Calculated properties

We ran DFT (PBEsol) on half-Heusler NiZnSb and found that its volume of the conventional unit cell is 200.6 Å³ and its number of atoms in the cell is 12.
We ran DFT (PBEsol) on hexagonal Cu3Bi (P6_3/mmc, no. 194) and found that its volume of the conventional unit cell (Z = 2) is 125.2 Å³.
When trigonal SrMn2P2 (P-3m1, no. 164) is calculated with PET-OMat-S (machine-learned potential), the unit-cell volume (Z = 1) is 90.98 Å³.
When rhombohedral ZnAl4As4S (R3m, no. 160) is calculated with AM05, the cell volume V (hexagonal axes, Z = 3) is 670.3 Å³ and the volume per atom is 22.34 Å³.
We ran DFT (PBEsol) on orthorhombic Li4CuAgAu2O4 (Fmm2, no. 42) and found that its volume of the conventional unit cell (Z = 4) is 606.7 Å³.
We ran r2SCAN meta-GGA on trigonal sodium aluminum sulfate (P-3, no. 147) and found that its unit cell volume (Z = 1) is 139.9 Å³.
When A15 tantalum is calculated with r2SCAN meta-GGA, the volume of the unit cell is 147.9 Å³ and the number of atoms in the cell is 8.
When rhombohedral PbSnSSe (R3m, no. 160) is calculated with rev-vdW-DF2, the unit-cell volume (hexagonal axes) is 410.9 Å³ and the number of formula units Z is 3.
When cubic yttrium oxide (Ia-3, no. 206) is calculated with MACE-MPA-0 (machine-learned potential), the cell volume V (80 atoms) is 1226 Å³.
When monoclinic MgZnSi2Sb2P2 (C2, no. 5) is calculated with PET-OMAD-S (machine-learned potential), the unit cell volume is 377.5 Å³ and the number of formula units Z is 2.
We ran r2SCAN meta-GGA on monoclinic Mg3Se2S (Pm, no. 6) and found that its unit cell volume is 299.1 Å³ and its number of atoms in the cell is 12.
When tetragonal ScHf4N4 (I4/m, no. 87) is calculated with r2SCAN meta-GGA, the volume of the unit cell is 232.2 Å³ and the number of formula units Z is 2.
When trigonal CoAu2Sn2 (P3m1, no. 156) is calculated with OFR2 (remark: doubtful: it relaxed to a cell whose proportions differ from the given one's by over 8%), the unit cell volume is 96.41 Å³ and the number of atoms in the cell is 5.
We ran BLYP on tetragonal BaLaN (P4/nmm, no. 129) and found that its unit cell volume is 201.8 Å³, its number of formula units Z is 2 and its volume per atom is 33.63 Å³.
We ran optB88-vdW on trigonal MoReS2Se2 (P3m1, no. 156) and found that its volume of the conventional unit cell is 117.3 Å³, its number of formula units Z is 1 and its volume per atom is 19.55 Å³.
When ReRu3 (P63/mmc) is calculated with SevenNet-0 (machine-learned potential), the cell volume V is 113.5 Å³ and the number of atoms in the cell is 8.
When monoclinic InSc5GaN7 (Cm, no. 8) is calculated with PET-OMat-S+D3(BJ) (machine-learned potential), the conventional cell volume is 314.2 Å³, the number of formula units Z is 2 and the volume per atom is 11.22 Å³.
When orthorhombic KC8Br (Cmmm, no. 65) is calculated with r²SCAN+rVV10, the unit cell volume is 289.0 Å³ and the number of formula units Z is 2.
We ran PET-OMAD-S (machine-learned potential) on tetragonal In2GaN3 (I-4m2, no. 119) and found that its unit-cell volume (Z = 2) is 168.6 Å³ and its volume per atom is 14.05 Å³.
When rhombohedral ordered Cd0.5Zn0.5Se0.5S0.5 (R3m, no. 160) is calculated with r²SCAN+rVV10, the unit cell volume (hexagonal axes) is 284.3 Å³ and the number of atoms in the cell is 12.
We ran PET-OMAD-S (machine-learned potential) on rhombohedral Ga2B2N3P (R3m, no. 160) and found that its cell volume V (hexagonal axes) is 242.2 Å³, its number of atoms in the cell is 24 and its volume per atom is 10.09 Å³.
When InTaO4 (C2/c) is calculated with r2SCAN meta-GGA, the cell volume V is 281.8 Å³ and the number of formula units Z is 4.
When cubic SrCaAuSb (F-43m, no. 216) is calculated with DFT (PBEsol), the unit cell volume is 438.0 Å³ and the number of atoms in the cell is 16.
We ran BEEF-vdW on LiGaS2 (I-42d) and found that its cell volume V is 326.5 Å³ and its number of atoms in the cell is 16.
When tetragonal Rb2FeCl4 (I4/mmm, no. 139) is calculated with r²SCAN+U+rVV10, the cell volume (14 atoms) is 394.4 Å³.
We ran HSEsol on trigonal CoCu3Al6 (P3m1, no. 156) and found that its unit cell volume is 139.9 Å³, its number of formula units Z is 1 and its volume per atom is 13.99 Å³.
When monoclinic NaAg4Br5 (C2/m, no. 12) is calculated with MACE-MPA-0 (machine-learned potential), the unit-cell volume is 511.4 Å³ and the number of formula units Z is 2.
When rhombohedral In2Ga3N3Sb2 (R3m, no. 160) is calculated with PET-OMAD-S (machine-learned potential), the conventional cell volume (hexagonal axes) is 539.4 Å³, the number of atoms in the cell is 30 and the volume per atom is 17.98 Å³.
When Ba4Sn (I4/m) is calculated with r²SCAN+SOC, the volume of the unit cell is 548.6 Å³, the number of formula units Z is 2 and the volume per atom is 54.86 Å³.
When monoclinic Cs3LiAg2TeS2 (P2_1/m, no. 11) is calculated with HSE06+D3, the volume of the unit cell (Z = 2) is 498.4 Å³.
We ran revPBE+D3(BJ) on CdZnTe2 (R3m) and found that its cell volume (hexagonal axes) is 371.0 Å³ and its number of formula units Z is 3.
When cubic Ag3BiSe4 (P-43m, no. 215) is calculated with PET-OMAD-S (machine-learned potential), the unit-cell volume (Z = 1) is 218.2 Å³.